We ran r2SCAN on monoclinic PuLaO5 [C2/c] and found that its dNN(Pu–O) is 1.86 Å and its dNN(La–O) is 2.42 Å.
We ran r2SCAN on orthorhombic WTi [Cmmm] and found that its minimum W–W interatomic distance is 2.69 Å, its dNN(Ti–W) is 2.77 Å and its minimum Ti–Ti interatomic distance is 2.78 Å.